When Sn2NiAuCu (space group P3m1) is calculated with DFT-r2SCAN, the volume is 18 Å³/atom.

When YPt8 (space group I4/mmm) is calculated with DFT-r2SCAN, the volume is 16 Å³/atom.